According to r2SCAN + spin-orbit coupling, GaCrCl2F (P4/mmm) has a Cr orbital moment for magnetization along the b axis of -0.029 μ_B.
According to r2SCAN + spin-orbit coupling, PtV3C (Pm-3m) has a mL(V) with spins along the c direction of -0.003 μ_B, a mL(Pt) with spins along the c direction of -0.001 μ_B, an orbital magnetic moment of vanadium with spins along the a axis of 0.001 μ_B and an orbital magnetic moment of platinum with spins along the a axis of 0.004 μ_B.
At the r2SCAN + spin-orbit coupling level, NiCoMnSi (F-43m) shows an orbital magnetic moment of manganese with spins along the a axis of 0.007 μ_B, an orbital magnetic moment of cobalt with spins along the a axis of 0.035 μ_B and an orbital magnetic moment of nickel with spins along the a axis of 0.027 μ_B.
According to r2SCAN + spin-orbit coupling, MnCuAsS4 (Imma) has a Cu orbital moment for magnetization along the b axis of 0.013 μ_B and a mL(Cu) with spins along the c direction of 0.013 μ_B.
According to r2SCAN + spin-orbit coupling, Ag2Be2F7 (C2/m) has an Ag orbital moment for magnetization along the b axis of 0.045 μ_B and an orbital moment μL of Ag for spins parallel to [0.74 0 1] of 0.049 μ_B.
At the r2SCAN + spin-orbit coupling level, Mn3TaHf2 (P6_3/mmc) shows a Mn orbital moment for magnetization along [120] of -0.027 μ_B.
According to r2SCAN + spin-orbit coupling, MnNiIrAl (F-43m) has an orbital magnetic moment of manganese with spins along the a axis of 0.027 μ_B, an orbital magnetic moment of nickel with spins along the a axis of 0.022 μ_B and an orbital magnetic moment of iridium with spins along the a axis of 0.013 μ_B.
According to r2SCAN + spin-orbit coupling, RhFeTi2Sb2 (R3m) has a mL(Rh) with spins along the c direction of 0.004 μ_B and an orbital magnetic moment of rhodium with spins along the a axis of 0.002 μ_B.
At the r2SCAN + spin-orbit coupling level, VCrSe3 (P2_1/m) shows a V orbital moment for magnetization along the b axis of -0.020 μ_B.
At the r2SCAN + spin-orbit coupling level, Pt2PdNi (P4/mmm) shows an orbital magnetic moment of platinum with spins along the a axis of 0.101 μ_B.
At the r2SCAN + spin-orbit coupling level, AlMn3Ti2 (P4/mmm) shows a mL(Ti) with spins along the c direction of -0.011 μ_B.
According to r2SCAN + spin-orbit coupling, TaFeIr2 (P4/mmm) has a mL(Fe) with spins along the c direction of 0.059 μ_B.
According to r2SCAN + spin-orbit coupling, AgNiSr2As2 (P-6m2) has a mL(Ni) with spins along the c direction of 0.029 μ_B and an orbital magnetic moment of nickel with spins along the a axis of 0.024 μ_B.
According to r2SCAN + spin-orbit coupling, Y2CoIr4Si3 (P-4m2) has a mL(Co) with spins along the c direction of 0.089 μ_B and an orbital magnetic moment of cobalt with spins along the a axis of 0.103 μ_B.
According to r2SCAN + spin-orbit coupling, CuCo2Zr (P4/mmm) has a mL(Zr) with spins along the c direction of -0.004 μ_B, a mL(Co) with spins along the c direction of 0.031 μ_B, an orbital magnetic moment of zirconium with spins along the a axis of -0.006 μ_B and an orbital magnetic moment of cobalt with spins along the a axis of 0.040 μ_B.
At the r2SCAN + spin-orbit coupling level, Zn2IrRuCo2Ta2 (P-4m2) shows a mL(Ru) with spins along the c direction of 0.009 μ_B and an orbital magnetic moment of tantalum with spins along the a axis of 0.000 μ_B.
According to r2SCAN + spin-orbit coupling, Cr2MgSe4 (Fd-3m) has an orbital magnetic moment of chromium with spins along the a axis of -0.003 μ_B and an orbital magnetic moment of selenium with spins along the a axis of 0.003 μ_B.
At the r2SCAN + spin-orbit coupling level, Pd12CoMn3 (P4/mmm) shows a mL(Co) with spins along the c direction of 0.097 μ_B.
According to r2SCAN + spin-orbit coupling, TcCs2Br5Cl (I4mm) has a mL(Cl) with spins along the c direction of 0.000 μ_B.
According to r2SCAN + spin-orbit coupling, Rh4Ni4Fe (I4/mmm) has a mL(Ni) with spins along the c direction of 0.052 μ_B and an orbital magnetic moment of nickel with spins along the a axis of 0.052 μ_B.
At the r2SCAN + spin-orbit coupling level, Ga2Pt9Ni (P4/mmm) shows a Ni orbital moment for magnetization along the b axis of 0.042 μ_B and a mL(Ni) with spins along the c direction of 0.041 μ_B.
According to r2SCAN + spin-orbit coupling, PdNi (Cmcm) has an orbital magnetic moment of nickel with spins along the a axis of 0.068 μ_B, an orbital magnetic moment of palladium with spins along the a axis of 0.037 μ_B, a mL(Ni) with spins along the c direction of 0.076 μ_B and a mL(Pd) with spins along the c direction of 0.028 μ_B.
At the r2SCAN + spin-orbit coupling level, CoMg2O4 (Fd-3m) shows an O orbital moment for magnetization along [110] of 0.002 μ_B and a mL(O) with spins along the c direction of 0.002 μ_B.
At the r2SCAN + spin-orbit coupling level, TiVPtZn (F-43m) shows an orbital magnetic moment of titanium with spins along the a axis of 0.018 μ_B and an orbital magnetic moment of vanadium with spins along the a axis of 0.021 μ_B.